DFT-HSE06 predicts that interstitial Zn in amorphous ZrO2 (mean over sites) (remark: this method failed its lab check; a learned potential made the glass) has a transition level above valence band (+2/+1) of 4.25 eV, a transition level below conduction band (+2/+1) of 0.96 eV, a transition level above valence band (+1/0) of 3.60 eV, a transition level below conduction band (+1/0) of 1.61 eV, a transition level above valence band (+2/0) of 3.92 eV and a transition level below conduction band (+2/0) of 1.29 eV.
r²SCAN with HSE06 band edges gives a lanthanum substitutional on mercury in stannite Cu2HgGeS4 a transition level above valence band (+1/0) of 1.08 eV and a transition level below conduction band (+1/0) of 0.01 eV.
DFT-HSE06 gives an interstitial hydrogen atom in GeS2 (space group I-42d) a transition level above valence band (+1/-1) of 2.30 eV and a transition level below conduction band (+1/-1) of 1.40 eV.
DD-RSH-CAM predicts that an oxygen-site vacancy in CsAgO (space group I4/mmm) (remark: further charges may be stable) has a transition level above valence band (+1/0) of 1.91 eV and a transition level below conduction band (+1/0) of 2.40 eV.
DFT-HSE06 predicts that a nitrogen substitutional on oxygen in C2H5NaO6P2Zn (space group P21/c) (4e Wyckoff site, (x, y, z) = (0.38, 0.54, 0.08)) has a transition level above valence band (+1/0) of 0.63 eV, a transition level below conduction band (+1/0) of 5.95 eV, a transition level above valence band (0/-1) of 3.20 eV and a transition level below conduction band (0/-1) of 3.38 eV.
DFT-HSE06 gives interstitial N in amorphous SiO2 (mean over sites) (remark: this method failed its lab check; a learned potential made the glass; HSE06 spreads holes too much in silica) a transition level above valence band (+1/0) of 2.22 eV, a transition level below conduction band (+1/0) of 5.27 eV, a transition level above valence band (0/-1) of 4.78 eV, a transition level below conduction band (0/-1) of 2.71 eV, a transition level above valence band (-1/-2) of 5.96 eV and a transition level below conduction band (-1/-2) of 1.53 eV.
DD-RSH-CAM predicts that interstitial H in Zn4Te3Se (space group P-43m) has a transition level above valence band (+1/-1) of 1.45 eV and a transition level below conduction band (+1/-1) of 1.08 eV.
DD-RSH-CAM gives As vacancy in MgGa2SnAs4 (space group I-42m) (remark: further charges may be stable) a transition level above valence band (+1/-1) of 1.06 eV and a transition level below conduction band (+1/-1) of 0.25 eV.
DD-RSH-CAM gives an antimony substitutional on tellurium in marcasite-type OsTe2 (remark: further charges may be stable) a transition level above valence band (0/-1) of 0.01 eV and a transition level below conduction band (0/-1) of 0.98 eV.
DD-RSH-CAM gives a nitrogen interstitial in Hf2(CN2)N2 (space group P-3m1) (remark: further charges may be stable) a transition level above valence band (0/-1) of 1.51 eV, a transition level below conduction band (0/-1) of 2.48 eV, a transition level above valence band (-1/-2) of 2.59 eV, a transition level below conduction band (-1/-2) of 1.40 eV, a transition level above valence band (-2/-3) of 2.94 eV and a transition level below conduction band (-2/-3) of 1.04 eV.
r²SCAN with HSE06 band edges gives a nitrogen substitutional on oxygen in Y2Mo3O12 (space group P-421m) (4e Wyckoff site, (x, y, z) = (0.37, 0.87, 0.69)) a transition level above valence band (+1/0) of 0.93 eV, a transition level below conduction band (+1/0) of 4.09 eV, a transition level above valence band (0/-1) of 2.40 eV and a transition level below conduction band (0/-1) of 2.62 eV.
r²SCAN with HSE06 band edges predicts that a fluorine-site vacancy in Rb2NaAl6F21 (space group C2) (Wyck. 4c, x/a = 0.14, y/b = 0.72, z/c = 0.12) (remark: By its imaginary polar vibration the perfect crystal would distort at 0 K, and these numbers are for the undistorted form) has a transition level above valence band (+1/0) of 7.28 eV, a transition level below conduction band (+1/0) of 2.28 eV, a transition level above valence band (0/-1) of 8.39 eV and a transition level below conduction band (0/-1) of 1.18 eV.
DFT-HSE06 predicts that a gold-site vacancy in CuAuIn2S4 (space group Fmm2) has a transition level above valence band (0/-1) of 0.16 eV and a transition level below conduction band (0/-1) of 1.59 eV.
DFT-HSE06 gives an oxygen-site vacancy in YAlO3 (space group Pnma) (Wyck. 4c, x/a = 0.48, y/b = 0.25, z/c = 0.58) (remark: further charges may be stable) a transition level above valence band (-1/-2) of 6.79 eV and a transition level below conduction band (-1/-2) of 0.64 eV.
DFT-HSE06 gives an interstitial carbon atom in rutile TiO2 (space group P42/mnm) a transition level above valence band (+4/+3) of 2.96 eV and a transition level below conduction band (+4/+3) of 0.45 eV.
DFT-HSE06 predicts that a gallium-on-silver antisite defect in AgGaSiSe4 (space group I-4) (remark: further charges may be stable) has a transition level above valence band (+2/+1) of 1.36 eV, a transition level below conduction band (+2/+1) of 1.28 eV, a transition level above valence band (+1/0) of 1.42 eV and a transition level below conduction band (+1/0) of 1.22 eV.
r²SCAN with HSE06 band edges gives Cr on Sn's site in Ca2TiSnSi2O10 (space group P-1) a transition level above valence band (+2/+1) of 0.76 eV, a transition level below conduction band (+2/+1) of 4.29 eV, a transition level above valence band (+1/0) of 1.95 eV, a transition level below conduction band (+1/0) of 3.10 eV, a transition level above valence band (0/-1) of 2.63 eV and a transition level below conduction band (0/-1) of 2.42 eV.
PBE0 predicts that a titanium substitutional on hafnium in HfZrO4 (space group Pc) (ordered alloy structure) has a transition level above valence band (+1/0) of 0.91 eV, a transition level above valence band (0/-1) of 4.08 eV and a transition level above valence band (-1/-2) of 5.48 eV.
r²SCAN+rVV10 with HSE06 band edges predicts that a nitrogen substitutional on selenium in Ag2SnSe2S (space group Cmc21) (remark: further charges may be stable) has a transition level above valence band (0/-1) of 0.55 eV and a transition level below conduction band (0/-1) of 0.26 eV.
r²SCAN+rVV10 with HSE06 band edges gives a gold-site vacancy in La3Au3Bi4 (space group I-43d) a transition level above valence band (0/-1) of 0.01 eV and a transition level below conduction band (0/-1) of 0.76 eV.
DFT-HSE06 predicts that C on N's site in Zn2GeSiN4 (space group I-4) has a transition level above valence band (0/-1) of 1.66 eV and a transition level below conduction band (0/-1) of 2.34 eV.
DFT-HSE06 predicts that interstitial S in AgScS2 (space group P-3m1) has a transition level above valence band (+1/0) of 0.18 eV, a transition level below conduction band (+1/0) of 1.76 eV, a transition level above valence band (0/-2) of 1.86 eV and a transition level below conduction band (0/-2) of 0.08 eV.
DFT-HSE06 gives a tin substitutional on antimony in α-AgSbS2 (space group C2/c) a transition level above valence band (0/-1) of 0.64 eV and a transition level below conduction band (0/-1) of 1.48 eV.
DD-RSH-CAM gives a tellurium-site vacancy in Al2TeSe2 (space group I41md) (remark: further charges may be stable) a transition level above valence band (+2/0) of 0.84 eV, a transition level below conduction band (+2/0) of 2.94 eV, a transition level above valence band (0/-1) of 2.75 eV, a transition level below conduction band (0/-1) of 1.04 eV, a transition level above valence band (-1/-2) of 3.13 eV and a transition level below conduction band (-1/-2) of 0.65 eV.